First-principles data

At the r2SCAN level, orthorhombic KTaWSi4N8 (space group Pmc21) shows a conventional cell volume (30 atoms) of 355.2 Å³ and a volume per atom of 11.84 Å³. According to PBEsol, orthorhombic GeSi2O6 (space group C222) has a conventional cell volume (Z = 2) of 267.6 Å³ and a volume per atom of 14.86 Å³. According to revPBE, D022 titanium trialuminide has a conventional cell volume (8 atoms) of 129.6 Å³. At the PET-OMat-S (machine-learned potential) level, Mg3Y3CuZn2 (space group P-62m) shows a conventional cell volume (Z = 1) of 200.3 Å³ and a volume per atom of 22.26 Å³. According to PET-MAD-S 1.6 (machine-learned potential), trigonal Pb2GeSn (space group P3m1) has a conventional cell volume (8 atoms) of 282.6 Å³. At the PBEsol level, orthorhombic AuAg2Sn intermetallic (space group Pmm2) shows a conventional cell volume (Z = 2) of 150.5 Å³. At the PBE level, orthorhombic Sn3C2Ge (space group C2221) shows a conventional cell volume of 483.1 Å³, a number of atoms in the cell of 24 and a volume per atom of 20.13 Å³. According to r2SCAN, monoclinic strontium phosphide (SrP2) (space group P21/c) has a conventional cell volume of 441.4 Å³, a number of formula units Z of 6 and a volume per atom of 24.52 Å³. At the r2SCAN level, rhombohedral Sc2NCl (space group R-3m) shows a conventional cell volume (hexagonal axes) of 179.6 Å³, a number of formula units Z of 3 and a volume per atom of 14.97 Å³. At the MACE-MPA-0 (machine-learned potential) level, HgO (space group F-43m) shows a conventional cell volume (8 atoms) of 149.8 Å³. According to r2SCAN, tetragonal strontium zirconium titanium oxide (Sr2ZrTiO6) (space group P4/mmm) has a conventional cell volume of 131.9 Å³ and a number of formula units Z of 1. At the PET-OMAD-S+D3(BJ) (machine-learned potential) level, chalcopyrite AgGaSe2 (space group I-42d) shows a conventional cell volume of 375.8 Å³, a number of formula units Z of 4 and a volume per atom of 23.49 Å³.